DFT results

r²SCAN run on Al3GaIn2As6 [P3m1, no. 156] finished: conventional cell volume = 295.8 Å³, number of atoms in the cell = 12
r²SCAN run on LaY4 [R-3m] finished: volume of the conventional unit cell (hexagonal axes, 15 atoms) = 508.8 Å³
DFT-LDA run on CaSr2BaO4 [P4/mmm, no. 123] finished: unit cell volume = 134.7 Å³, number of atoms in the cell = 8
SCAN+rVV10 run on Rb5KAsBi [P3m1, no. 156] finished: volume of the conventional unit cell (Z = 1) = 363.3 Å³
HSE06+D3 run on GaCl [C2/m] finished: unit cell volume (Z = 4) = 229.6 Å³, volume per atom = 28.70 Å³
r²SCAN run on ZrGe2SiO8 [Amm2, no. 38] finished: volume of the unit cell (48 atoms) = 475.8 Å³
r²SCAN run on Ge15RuTe8Se8 [P1, no. 1] finished: unit cell volume = 808.3 Å³, number of formula units Z = 1
PET-OMat-S (machine-learned potential) run on CuCo [P-6m2, no. 187] finished: volume of the unit cell = 22.69 Å³, number of formula units Z = 1, volume per atom = 11.35 Å³
r²SCAN run on Ir2Zr5 [C2/c, no. 15] finished: volume of the unit cell = 605.6 Å³, number of formula units Z = 4, volume per atom = 21.63 Å³
PET-OMAD-S (machine-learned potential) run on rock-salt ZrN [Fm-3m] finished: unit cell volume (Z = 4) = 94.22 Å³, volume per atom = 11.78 Å³
r2SCAN+U run on TcNiAc2O6 [P2/c, no. 13] finished: volume of the unit cell = 524.4 Å³, number of atoms in the cell = 40
GGA-PBEsol run on Ga2InRuMg2 [C2/m, no. 12] finished: unit-cell volume (12 atoms) = 213.4 Å³, volume per atom = 17.78 Å³
GGA-PBEsol run on PbSiGe2 [C2/m] finished: cell volume = 415.0 Å³, number of formula units Z = 4
r2SCAN+rVV10 run on GeWO5 [Cc] finished: volume of the unit cell = 360.9 Å³, number of atoms in the cell = 28
GGA-PBEsol run on Zn4SSe2Te [Pmm2, no. 25] finished: volume of the unit cell (8 atoms) = 182.6 Å³
MACE-MPA-0 (machine-learned potential) run on Ag3PO3 [R3c, no. 161] finished: volume of the unit cell (hexagonal axes) = 589.7 Å³, number of formula units Z = 6, volume per atom = 14.04 Å³
r²SCAN run on spinel MoNa2O4 finished: unit cell volume = 745.5 Å³, number of atoms in the cell = 56
r2SCAN+rVV10 run on BeTl2Li4Cl12 [P1, no. 1] finished: unit cell volume = 411.9 Å³, number of formula units Z = 1, volume per atom = 21.68 Å³
vdW-DF-cx run on InCo [Pm-3m, no. 221] finished: unit cell volume (Z = 1) = 29.27 Å³, volume per atom = 14.63 Å³
HSE03+SOC run on NbTa2N3 [P-62c, no. 190] finished: cell volume V (12 atoms) = 135.2 Å³
GGA-PBEsol run on ZnLi7 [P-6m2, no. 187] finished: unit cell volume (Z = 1) = 140.6 Å³
SevenNet-l3i5 (machine-learned potential) run on MoWO6 [I4/mmm, no. 139] finished: unit-cell volume = 458.6 Å³, number of formula units Z = 4
DFT-LDA run on SeOF2 [Pca21, no. 29] finished: unit cell volume (16 atoms) = 213.1 Å³
r²SCAN run on Sn2Pd [Fm-3m, no. 225] finished: unit cell volume = 272.2 Å³, number of formula units Z = 4